First-principles data

Crystal & Space group & Method & Result \\
\hline
Ac4N2O2BrCl & C222 & LDA & volume of the conventional unit cell 454.8 Å³; number of formula units Z 2 \\
Ta4SnC2Te & P-6m2 & mBEEF & volume of the conventional unit cell 124.2 Å³; number of atoms in the cell 8 \\
monoclinic Sn$_{2}$CGe & Pm, No. 6 & rev-vdW-DF2 & volume of the conventional unit cell (Z = 2) 169.7 Å³; volume per atom 21.21 Å³ \\
cubic PdSi (palladium monosilicide) & P2$_{1}$3, No. 198 & LDA & volume of the conventional unit cell (8 atoms) 110.3 Å³; volume per atom 13.79 Å³ \\
rhombohedral LiFe$_{6}$Si$_{4}$ & R$\bar{3}$m, No. 166 & PET-OMat-S (machine-learned potential) & volume of the conventional unit cell (hexagonal axes, Z = 3) 390.0 Å³ \\
monoclinic Na$_{2}$CuHgF$_{6}$ & P2$_{1}$/c, No. 14 & r2SCAN+U & volume of the conventional unit cell 267.0 Å³; number of formula units Z 2 \\
hexagonal Zr$_{5}$AuSn$_{3}$ & P6$_{3}$/mcm, No. 193 & SevenNet-l3i5 (machine-learned potential) & volume of the conventional unit cell 398.8 Å³; number of atoms in the cell 18 \\
inverse spinel cadmium orthostannate & Imma, No. 74 & rev-vdW-DF2 & volume of the conventional unit cell 411.4 Å³; number of formula units Z 4 \\